Computed values

[r²SCAN] Y4Cu2Ga5 [P2/m]: formation energy per atom = -0.49 eV atom⁻¹
[r²SCAN] trigonal PtNbHfSe6 [#156] (remark: doubtful: it includes the strain energy of another functional's geometry): formation energy per atom = -0.96 eV atom⁻¹
[r²SCAN] rhombohedral ZnRh3La2 [#166]: formation energy per atom = -0.74 eV atom⁻¹
[r²SCAN+rVV10] CaHg2Br6 [C2/c]: formation energy per atom = -1.08 eV atom⁻¹
[r²SCAN+D3(BJ)-ATM] tetragonal NbLaBa2O6 [#87]: formation energy per atom = -3.33 eV atom⁻¹
[GGA-PBE] hexagonal Fe2BP3O12 [#176]: formation energy per atom = -1.95 eV atom⁻¹
[HSE] orthorhombic Mn3CdSe4 [#51]: formation energy per atom = -0.92 eV atom⁻¹
[r²SCAN] LaLu(BO3)2 [P-1]: formation energy per atom = -3.31 eV atom⁻¹
[PET-MAD-S 1.6 (machine-learned potential)] monoclinic ZnMg3Se2S2 [#6], 2 + 2 superlattice: formation energy per atom = -1.40 eV atom⁻¹
[r²SCAN+U] orthorhombic GaFeCaO4 [#63]: formation energy per atom = -2.30 eV atom⁻¹
[r²SCAN] rhombohedral Cr3Mg2LuS8 [#166]: formation energy per atom = -1.45 eV atom⁻¹
[r²SCAN+U+rVV10] Tl2MoI4Cl2 [P-1]: formation energy per atom = -0.72 eV atom⁻¹